DFT results

CoSn2Si2 in C2/m by PBEsol => volume of the conventional unit cell 357.7 Å³, number of atoms in the cell 20
ordered Mg0.2Zn0.8O in I4/m by r2SCAN => unit cell volume 192.8 Å³, number of atoms in the cell 20
Be2CuScTe4 in I-42m by HSE06 => conventional cell volume 421.2 Å³, number of formula units Z 2
Cd2MgPb in P6_3/mmc by MACE-MPA-0 (machine-learned potential) (remark: doubtful: it relaxed to a cell whose proportions differ from the given one's by over 8%) => unit-cell volume 224.9 Å³, number of formula units Z 2
Sc2HfIr2 in P-3m1 by PET-MAD-S 1.6 (machine-learned potential) => volume of the conventional unit cell 99.17 Å³, number of formula units Z 1, volume per atom 19.83 Å³
Na2B8O13 in P2_1/c by PBEsol => cell volume V 988.1 Å³, number of formula units Z 4
Ti3Sn in Pm-3m by revPBE => unit cell volume (Z = 1) 73.64 Å³
WSi2 in P6/mmm by PBEsol => volume of the unit cell 41.16 Å³, number of formula units Z 1
Ta4Ti3C7 in Cm by SevenNet-0 (machine-learned potential) => volume of the conventional unit cell (28 atoms) 302.6 Å³
ZnO in Pnma by r²SCAN+D3(BJ) => unit-cell volume (Z = 8) 190.2 Å³
Rb3LuCl6 in R-3 by optPBE-vdW => unit cell volume (hexagonal axes, 30 atoms) 1034 Å³
MnPoBr6 in R3 by r²SCAN+U+rVV10 => cell volume (hexagonal axes, Z = 3) 761.5 Å³